DFT results

Crystal; Space group; System; Theory; Result
Ca2PO3N; Pnma; electrons; HSE06 + SOC; "Seebeck coefficient at 600 K (doping 1e+18 per cm³) -512 μV/K; Seebeck coefficient at 600 K (doping 1e+19 per cm³) -316 μV/K; Seebeck coefficient at 600 K (doping 1e+20 per cm³) -140 μV/K; Seebeck coefficient at 600 K (doping 1e+21 per cm³) -67 μV/K"
köttigite (Zn3(AsO4)2·8H2O); -; electrons in the conduction band; HSE06 + SOC; "Seebeck coefficient at 600 K (doping 1e+18 per cm³) -477 μV/K; Seebeck coefficient at 600 K (doping 1e+19 per cm³) -282 μV/K; Seebeck coefficient at 600 K (doping 1e+20 per cm³) -112 μV/K"